DFT results

With PET-MAD-S 1.6 (machine-learned potential), we obtain for MgIn2HfO6 (space group R-3, #148) (-0.5% uniaxial strain along [1-100]) a ΔE vs. the undeformed cell of 0.220 meV/atom and an axial stress under uniaxial loading (tensile positive) of -1.088 GPa.
Calculations on K4SiGeP4 (space group I222) (+2% uniaxial strain along [001], other dimensions held) with PBEsol yield a ΔE vs. the undeformed cell of 1.518 meV/atom and an axial stress under uniaxial loading (tensile positive) of 0.864 GPa.
With Tersoff (force field), we obtain for SiGe (space group R-3m, #166) (+0.75% biaxial strain in the (0001) plane) a ΔE vs. the undeformed cell of 1.478 meV/atom and an average of the two in-plane principal stresses (tension taken as positive) of 1.468 GPa.
With SevenNet-l3i5+D3(BJ) (machine-learned potential), we obtain for LiBiOSe (space group P4/nmm, #129) (-2.25% biaxial strain in the (001) plane) a ΔE vs. the undeformed cell of 8.179 meV/atom and an average of the two in-plane principal stresses (tension taken as positive) of -3.388 GPa.
With r2SCAN, we obtain for K2NaBi (space group P6_3/mmc, #194) (-1% biaxial strain in the (0001) plane) a ΔE vs. the undeformed cell of 0.924 meV/atom and an average of the two in-plane principal stresses (tension taken as positive) of -0.380 GPa.
With PET-OMAD-S+D3(BJ) (machine-learned potential), we obtain for InSbSSe2 (space group P3m1, #156) (+0.5% uniaxial strain along [11-20]) a ΔE vs. the undeformed cell of 0.142 meV/atom and an axial stress under uniaxial loading (tensile positive) of 0.391 GPa.
With PBEsol, we obtain for Pb3Sn3Se2Te4 (space group C2/m) (+1.5% biaxial strain in the (010) plane) a ΔE vs. the undeformed cell of 3.804 meV/atom and an average of the two in-plane principal stresses (tension taken as positive) of 1.295 GPa.
Calculations on Ge2N2O (space group Cmc2_1, #36) (+2% uniaxial strain along [010]) with PBEsol yield a ΔE vs. the undeformed cell of 2.257 meV/atom and an axial stress under uniaxial loading (tensile positive) of 2.878 GPa.
Calculations on Ag2ZnSnTe4 (space group I-4, #82) (+0.75% biaxial strain in the (001) plane) with SOGGA yield a ΔE vs. the undeformed cell of 0.475 meV/atom and an average of the two in-plane principal stresses (tension taken as positive) of 0.342 GPa.
Calculations on PbNb2O6 (space group C2/m, #12) (+3% biaxial strain in the (001) plane, other dimensions held) with r2SCAN yield a ΔE vs. the undeformed cell of 20.89 meV/atom and an average of the two in-plane principal stresses (tension taken as positive) of 7.082 GPa.
Calculations on CaPd4O8 (space group R-3m) (+3% biaxial strain in the (0001) plane) with LDA yield a ΔE vs. the undeformed cell of 17.02 meV/atom and an average of the two in-plane principal stresses (tension taken as positive) of 6.613 GPa.
Calculations on Mg2ZnO3 (space group P-6m2, #187) (+2% biaxial strain in the (0001) plane) with r2SCAN yield a ΔE vs. the undeformed cell of 6.480 meV/atom and an average of the two in-plane principal stresses (tension taken as positive) of 4.625 GPa.
Calculations on Li2AlGaI8 (space group C2, #5) (-1.5% uniaxial strain along [001]) with r2SCAN yield a ΔE vs. the undeformed cell of 0.171 meV/atom and an axial stress under uniaxial loading (tensile positive) of -0.088 GPa.
Calculations on Be3ZnSeTe3 (space group Pm, #6) (-1% biaxial strain in the (100) plane) with r2SCAN yield a ΔE vs. the undeformed cell of 2.000 meV/atom and an average of the two in-plane principal stresses (tension taken as positive) of -1.438 GPa.
Calculations on BeCN2 (space group I-4m2, #119) (+1% uniaxial strain along [001]) with PET-OMat-S (machine-learned potential) yield a ΔE vs. the undeformed cell of 1.062 meV/atom and an axial stress under uniaxial loading (tensile positive) of 3.738 GPa.
With r2SCAN, we obtain for beta-HgS (-1.2% uniaxial strain along [111]) a ΔE vs. the undeformed cell of 0.704 meV/atom and an axial stress under uniaxial loading (tensile positive) of -0.710 GPa.